Calculated properties

At the vdW-DF-cx level, BTe (R3m) shows a cell volume V (hexagonal axes) of 249.5 Å³ and a number of formula units Z of 6.